DFT results

r²SCAN gives Ti2NiPd [Pmm2] a unit cell volume of 57.84 Å³, a number of atoms in the cell of 4 and a volume per atom of 14.46 Å³.
DFT-LDA predicts that Mg2CdSnS4 [R3m] has a unit cell volume (hexagonal axes, Z = 3) of 466.2 Å³.
r²SCAN predicts that trigonal Ti3NbGe2C2 [P3m1, #156] has a volume of the conventional unit cell of 108.2 Å³ and a number of atoms in the cell of 8.
GGA-PBEsol gives tetragonal Cr5Rh [P4/mmm, #123] (remark: doubtful) a volume of the unit cell (6 atoms) of 70.39 Å³.
r²SCAN predicts that monoclinic Al2S3 [C2/m, #12] has a unit cell volume (20 atoms) of 375.7 Å³.
GGA-PBEsol predicts that BaCaZr2O6 [Pmm2] has a volume of the conventional unit cell (10 atoms) of 143.6 Å³ and a volume per atom of 14.36 Å³.
DFT-LDA gives monoclinic GaAlSTe2 [Cc, #9] a volume of the unit cell of 546.6 Å³, a number of formula units Z of 4 and a volume per atom of 27.33 Å³.
r2SCAN+D3(BJ) predicts that Ag2SnTiS4 [Pmn21] has a unit cell volume (Z = 2) of 371.4 Å³.
GGA-PBEsol predicts that monoclinic K2NaSc3Se6 [Cm, #8] has a volume of the conventional unit cell (24 atoms) of 591.4 Å³ and a volume per atom of 24.64 Å³.
PET-OMAD-S (machine-learned potential) predicts that trigonal InGa2P2Sb [P3m1, #156] has a conventional cell volume (Z = 1) of 145.8 Å³.
GGA-PBEsol predicts that orthorhombic PbSnF4 [C2221, #20] has a cell volume of 421.1 Å³ and a number of atoms in the cell of 24.
PET-MAD-S 1.6 (machine-learned potential) gives monoclinic Ti2MoGa2 [C2/m, #12] a cell volume V of 155.2 Å³ and a number of atoms in the cell of 10.
TPSS predicts that NbTaC2 [P4/mmm] has a volume of the conventional unit cell of 45.29 Å³, a number of atoms in the cell of 4 and a volume per atom of 11.32 Å³.
DFT-LDA predicts that monoclinic InGa3As2Sb2 [Pm, #6] has a cell volume V of 209.6 Å³ and a number of formula units Z of 1.
r²SCAN predicts that orthorhombic GdNi [Cmcm, #63] has a unit-cell volume (8 atoms) of 162.9 Å³ and a volume per atom of 20.36 Å³.
GGA-PBEsol predicts that half-Heusler MgAgSb has a unit-cell volume of 271.0 Å³, a number of atoms in the cell of 12 and a volume per atom of 22.58 Å³.
rigid-ion Morse (force field) gives hexagonal ordered Ba0.875Sr0.125O [P-6m2, #187] a unit cell volume of 326.7 Å³ and a number of atoms in the cell of 16.
SCAN predicts that PbGe [P3m1] has a unit cell volume of 251.6 Å³ and a number of formula units Z of 4.
HSE predicts that orthorhombic Zn2I3F [Cmc21, #36] has a unit cell volume (Z = 4) of 919.2 Å³.
r2SCAN+U gives tetragonal CuTiCl2F4 [I-4m2, #119] a cell volume (Z = 2) of 281.9 Å³ and a volume per atom of 17.62 Å³.
SevenNet-0 (machine-learned potential) gives orthorhombic Pb2Nb2O7 [Cmc21, #36] a volume of the unit cell (Z = 4) of 663.5 Å³ and a volume per atom of 15.08 Å³.
r2SCAN+rVV10 gives triclinic Au2(O2)F6 [P-1, #2] a volume of the unit cell (80 atoms) of 1144 Å³.
GGA-PBEsol predicts that tetragonal Ti3CoZn2 [P4/mmm, #123] has a conventional cell volume (Z = 1) of 84.68 Å³.
r²SCAN gives hexagonal Hf3Cr3AsP2 [P-62m, #189] a unit cell volume (Z = 1) of 131.1 Å³.